We ran MACE-MPA-0 (machine-learned potential) on Mg6S3Se2Te (space group R3m) and found that its bulk elastic modulus is 49 GPa.
We ran r2SCAN on orthorhombic intermetallic Pd3Ag (space group Pmm2) and found that its volume per atom is 15.5 Å3/atom.
When Ca substituting for Hf (15-fold site) in Hf5Si3 (space group P63/mcm) (1 in 20) is calculated with PBEsol, the density of electronic states g(E) within roughly 0.4 eV on either side of the Fermi level is 0.475 states/eV per atom.
Experimentally, CrO2 (rutile, P42/mnm) has a Curie temperature of 386 K. When orthorhombic CrO2 (chromium oxide) (space group Pnma) is calculated with r2SCAN, the Curie temperature is 797 K, the T_ord (mean field) is 1100 K, the Weiss constant θ is 1100 K and the magnon energy bandwidth is 435 meV.